BBiCaS4 [C2/m] was studied in r²SCAN+rVV10, where its energy above the hull (EAH) equals 57 meV/atom, its cohesion energy equals 4.34 eV per atom, its theoretical density equals 3.99 g/cm^3 and its SOC-corrected formation energy equals -0.958 eV per atom.

C15HF11N2O2 [Cmc2_1] was studied in r²SCAN+rVV10, where its energy above the hull (EAH) equals 305 meV/atom, its cohesion energy equals 5.38 eV per atom and its theoretical density equals 2.08 g/cm^3.

CoCu2Mn3O24P6 [P1] was studied in r²SCAN+U, where its energy above the hull (EAH) equals 57 meV/atom and its theoretical density equals 3.65 g/cm^3.

C5H4MgN2O5 [P21] was studied in r²SCAN+rVV10, where its energy above the hull (EAH) equals 123 meV/atom, its cohesion energy equals 5.27 eV per atom and its theoretical density equals 1.97 g/cm^3.

Within r²SCAN, Rb2HAsO4·6H2O [Cc] is found to have an energy above the hull (EAH) of 0.0 meV/atom, a cohesion energy of 3.68 eV per atom and a theoretical density of 2.42 g/cm^3.

Within r²SCAN+rVV10, InLaMnS3 [P2_1/m] is found to have an energy above the hull (EAH) of 66 meV/atom, a cohesion energy of 4.74 eV per atom and a theoretical density of 4.54 g/cm^3.

Fe4MgO16P4 [Pm] was studied in r²SCAN+U, where its energy above the hull (EAH) equals 59 meV/atom and its theoretical density equals 3.62 g/cm^3.

Within r²SCAN, AuBi2NpO8 [P-1] is found to have an energy above the hull (EAH) of 50 meV/atom, a cohesion energy of 4.49 eV per atom, a theoretical density of 9.11 g/cm^3 and a SOC-corrected formation energy of -1.525 eV per atom.